{"formula": "Cs₂O₈P₂U", "sg": "P3̄m1, #164", "xc": "r2SCAN+U", "total spin moment [μB per formula unit]": 2.00}